First-principles data

[r2SCAN] monoclinic BaPt3 (space group C2/m), Hf(Ba) (20-fold site), sublattice concentration 1/9: ΔE_sub = 1.40 eV
[HSE06] tetragonal Zr3SiO8 (space group I-42m), N(O) (4-fold site), sublattice concentration 1/32: ΔE_sub = 5.43 eV